Simulation summary

| crystal | space group | method | CIELAB lightness | CIE 1976 a* coordinate | CIE 1976 b* coordinate | C* value in CIELAB color space |
|---|---|---|---|---|---|---|
| BaCu4F12 | Im-3m | DFT-r2SCAN | 61 | -12 | 5 | 13 |
| tetragonal La2Pt3AuZn4 | P-4m2 | DFT-r2SCAN | 77 | 6 | 4 | 7 |
| tetragonal Ti2WAl | P4/mmm | DFT-r2SCAN | 79 | -3 | 1 | 3 |
| monoclinic Sr2AuGa | P2_1/m | DFT-r2SCAN | 75 | 7 | 13 | 15 |